Ni₂PtTa in I4̄m2 was studied in r²SCAN, where its CIE 1976 lightness equals 80, its a* (CIELAB colour) equals -2, its b* coordinate in CIELAB colour space equals 0.00 and its CIELAB chroma equals 2.
Within r2SCAN+rVV10, GeRhSe₄ in C2/m is found to have a 4d-projected local density of states at the Fermi level per eV per rhodium atom of 0.48, a 4s-projected local density of states at the Fermi level per eV per germanium atom of 0.011, a 4p-projected local density of states at the Fermi level per eV per germanium atom of 0.059 and a 4p-projected local density of states at the Fermi level per eV per selenium atom of 0.50.
Within r2SCAN shifted to the HSE06 gap, CdF₇HfRb in Cmcm is found to have an energy at which direct absorption first reaches 1 per micrometre of 8.14 eV, a theoretical E_onset − E_g of 0.70 eV, an energy at which direct absorption first reaches 10 per micrometre of 8.84 eV, an α at 589 nm (direct transitions only) of 0.00 per μm and a maximum theoretical PV efficiency for a 0.5-micrometer-thick absorber (direct absorption only) of 0.0 %.
Within r2SCAN+rVV10, C4H6ClN3Zn in P21/c is found to have a stiffness matrix element C11 of 20.3 GPa, a stiffness matrix element C12 of 16.6 GPa, a stiffness matrix element C13 of 16.9 GPa, a stiffness matrix element C22 of 34.4 GPa, a stiffness matrix element C23 of 28.0 GPa and a stiffness matrix element C33 of 47.6 GPa.